B6C (R-3m) was studied in r²SCAN, where its magnetic moment per formula unit equals 0.00 μB.
PaCCl (C2/m) was studied in r2SCAN+rVV10, where its magnetic moment per formula unit equals 0.00 μB.
Pd9LaBa2 (R-3m) was studied in r²SCAN, where its magnetic moment per formula unit equals 0.00 μB.
Within r2SCAN+rVV10, Mg5P2ON6 (Cmc21) is found to have a magnetic moment per formula unit of 0.00 μB.
Within r2SCAN+rVV10, Ge5SeS4 (C2/m) is found to have a magnetic moment per formula unit of 0.00 μB.
Within r²SCAN, ZnFe3 (Fm-3m) is found to have a magnetic moment per formula unit of 7.9 μB.
AuNbTi2 (P42/mmc) was studied in r2SCAN+rVV10, where its magnetic moment per formula unit equals 0.00 μB.
Within r2SCAN+U, VSnSr2O6 (P21/c) is found to have a magnetic moment per formula unit of 1.0 μB.
Within PBEsol, IrTiO3 (R3c) (remark: another spin order may be lower) is found to have a magnetic moment per formula unit of 0.94 μB.
Within r2SCAN+SOC, AlCrLu2O6 (P4/mmm) (remark: not the ground state) is found to have a magnetic moment per formula unit of 3.00 μB.
Within r²SCAN, La2Zn3Ge6 (Cmcm) is found to have a magnetic moment per formula unit of 0.00 μB.
InMn3N (Pm-3m) was studied in PBE, where its magnetic moment per formula unit equals 3.55 μB.